Pt₃In₂ (P6₃/mmc), Bi_Pt center, 1 in every 24 substituted
functional: DFT (r2SCAN)
mean distance from the doped site to its 11 nearest neighbours: 3.153 Å
change in volume per atom: 3.623 %